Q: What does r²SCAN give for hexagonal YScSe2 (space group P63/mmc, hexagonal)?
A: The hyperbolic bandwidth is 0.00 eV, the chroma in the L*a*b* color space is 2, the perceptual lightness L* is 56, the colour coordinate a* is 1, the b* component in CIE L*a*b* color space is -1 and the lowest plasma energy E_p over electric-field directions is 3.06 eV.

Task: estimate the PBEsol result for tetragonal In2AlN3 (space group I-4m2, tetragonal).
Answer: wavenumber of the lowest-lying optical phonon at the Brillouin zone centre (negative if imaginary) 103.4 cm^-1, isotropic average of the lattice thermal conductivity tensor at 300 K 69.94 W/m-K, κ_lat ⊥ c at 300 K 80.88 W/m-K and average lattice thermal conductivity of the isotopically pure crystal at 300 K 70.51 W/m-K

Q: What does r²SCAN+rVV10 give for hexagonal SrAl2As2 (space group P63/mmc, hexagonal)?
A: The calculated E_g is 0.41 eV.

Q: What does LDA give for Sn2O3 (space group Pmn21)?
A: The calculated E_g (direct) is 1.99 eV.